Computed values

Task: estimate the r²SCAN result for ScY₂CSb (P4/mmm).
Answer: unit cell volume (Z = 1) 108.0 Å³ and volume per atom 21.59 Å³